Computed values

Crystal	Symmetry	Case	Theory	Shear modulus G [GPa]	Young modulus [GPa]
KLiTe	P4/nmm	-	PBE	11.9	30
Mo1 Pt2 Re1	Pmm2	-	r²SCAN	147.3	384
RbF3	Pnnm	-	r2SCAN+rVV10	5.1	14
Ca1 Ga1 In1	P6$_3$/mmc	spin-paired calculation	r²SCAN	25	63
Cr2 Ga1 N1	P6$_3$/mmc	-	r²SCAN	111	268
Be1 Ca1 F4	I4$_1$/a	-	r²SCAN	46	118
Be3 Mg2 Si3 Y1	P$\bar{6}$m2	-	r²SCAN	59	142
Cs1 Na1 O1	Pnma	-	r2SCAN+rVV10	9.9	23.5
Cs1 Hg4 P3	P4/mmm	-	r2SCAN+rVV10	9.1	25
Cu1 Na1 Te1	P6$_3$/mmc	-	r2SCAN+rVV10	21.9	55.3
Cl5 Hg1 Rb3	Fm$\bar{3}$m	-	r2SCAN+rVV10	3	8
Po1 Se4 Tl2	C2/m	-	r2SCAN+rVV10	11	29
WRu8Pt	Amm2	-	r²SCAN	184	465
Ga2 Gd1	I4$_1$/amd	-	r²SCAN	54.7	134
Br4 Li1 Na1 Zn1	Pna2$_1$	-	r2SCAN+rVV10	3.9	10.7
CrVO4	Cmmm	-	PBE	114	293